With HSE, we obtain for AlCd$_{2}$AgS$_{4}$ [I$\bar{4}$2m] a unit cell volume of 374.7 Å³ and a number of atoms in the cell of 16.
With PET-OMAD-S (machine-learned potential), we obtain for BaHfInSn2 [Cmmm] a unit cell volume of 566.9 Å³ and a number of atoms in the cell of 20.
Calculations on In$_{2}$Mg$_{7}$ [P$\bar{3}$1m] with MACE-MPA-0 (machine-learned potential) yield a unit cell volume (Z = 1) of 210.7 Å³.
With SCAN+rVV10, we obtain for YHBrI [P6$_{3}$mc] a unit cell volume (8 atoms) of 194.9 Å³ and a volume per atom of 24.36 Å³.
Calculations on SnGe$_{2}$Sb$_{2}$Te$_{6}$ [R3m] with r2SCAN+rVV10 yield a unit cell volume (hexagonal axes) of 1013 Å³ and a number of atoms in the cell of 33.
Calculations on cubic GaN with CAM-B3LYP yield a unit cell volume (Z = 4) of 91.21 Å³.
Calculations on RbH [Pm$\bar{3}$m] with HSE yield a unit cell volume (Z = 1) of 46.44 Å³.
With SevenNet-l3i5 (machine-learned potential), we obtain for TiVGe4 [F222] a unit cell volume (Z = 4) of 372.5 Å³ and a volume per atom of 15.52 Å³.